We ran r2SCAN meta-GGA on MgCoSn2O6 [R3] (remark: another spin order may be lower) and found that its net magnetic moment is 3.0 μB per formula unit.
When Rb2Na2Sn2Sb2BrCl [P-3m1] is calculated with HSE06+D3, the net magnetic moment is 0.00 μB per formula unit.
We ran r2SCAN meta-GGA on scandium phosphide [No. 216] and found that its net magnetic moment is 0.00 μB per formula unit.
When Al2TeO6 [No. 162] is calculated with r2SCAN meta-GGA, the net magnetic moment is 0.00 μB per formula unit.
When Fe3C2 [No. 63] is calculated with rev-vdW-DF2 (remark: another spin order may be lower), the net magnetic moment is 3.74 μB per formula unit.
We ran DFT (PBE) on MnLi3 [P4/mmm] and found that its net magnetic moment is 0.00 μB per formula unit.
We ran rev-vdW-DF2 on PbO-type iron(II) telluride (remark: other calculations of this phase find no net moment) and found that its net magnetic moment is 1.96 μB per formula unit.
We ran r2SCAN+rVV10 on Pb2VO4 [No. 139] (remark: other calculations of this phase find no net moment) and found that its net magnetic moment is 1.00 μB per formula unit.
We ran rVV10 on HfZrVTe2Se4 [No. 1] (remark: another spin order may be lower) and found that its net magnetic moment is 1.27 μB per formula unit.
We ran r2SCAN+rVV10 on LiBaSb [P63/mmc] and found that its net magnetic moment is 0.00 μB per formula unit.
We ran r2SCAN meta-GGA on NbMn4Pt15 [No. 123] and found that its net magnetic moment is 18.93 μB per formula unit.
When InAlP2 [No. 115] is calculated with HSE06 hybrid DFT, the net magnetic moment is 0.00 μB per formula unit.